DFT results

monoclinic ordered Sn0.25Ge0.75Se0.5Te0.5 (space group Pm) by rVV10 -> cell volume V 227.7 Å³, number of atoms in the cell 8, volume per atom 28.46 Å³
orthorhombic TiFeF8 (space group Pmn21) by r2SCAN+U+rVV10 -> unit cell volume (20 atoms) 244.0 Å³, volume per atom 12.20 Å³
tetragonal Ni2PtFeCr2 (space group P4mm) by PBEsol -> unit cell volume (6 atoms) 69.76 Å³
Sr2NbTiO6 (space group I4/m) by PBE -> volume of the unit cell 255.9 Å³, number of formula units Z 2
hexagonal Pb2Rh3Ba (space group P6/mmm) by PBEsol -> cell volume (6 atoms) 129.8 Å³
ErZn3P3 (space group P63/mmc) by r2SCAN -> volume of the conventional unit cell (Z = 2) 267.1 Å³
rhombohedral RhZr3Hf2 (space group R-3m) by r2SCAN -> unit cell volume (hexagonal axes, Z = 3) 383.5 Å³
monoclinic barium diselenide (space group C2/c) by r2SCAN+rVV10 -> unit cell volume (48 atoms) 1589 Å³
orthorhombic PdNi5Mg3Sb3 (space group Imm2) by PBEsol -> unit cell volume (Z = 2) 351.1 Å³, volume per atom 14.63 Å³
Co6Pd (space group P-3m1) by PBEsol -> conventional cell volume (14 atoms) 154.9 Å³, volume per atom 11.06 Å³
trigonal TiAs2O6F2 (space group P-3) by SevenNet-0+D3(BJ) (machine-learned potential) -> volume of the conventional unit cell (Z = 1) 158.9 Å³, volume per atom 14.44 Å³
rhombohedral Ta2ZrHfN4 (space group R3m) by PBEsol -> cell volume (hexagonal axes) 264.1 Å³, number of formula units Z 3, volume per atom 11.00 Å³
rhombohedral RuBiO3 (space group R3c) by PBEsol -> cell volume V (hexagonal axes, Z = 6) 353.6 Å³
rhombohedral Pt6LaB2 (space group R-3m) by r2SCAN -> unit-cell volume (hexagonal axes) 425.5 Å³, number of atoms in the cell 27
CuBSe2 (space group Pna21) by SevenNet-l3i5 (machine-learned potential) -> cell volume V 278.0 Å³, number of atoms in the cell 16
orthorhombic Ca5Sb4 (space group Cmce) by r2SCAN+rVV10 -> cell volume V 1089 Å³, number of formula units Z 4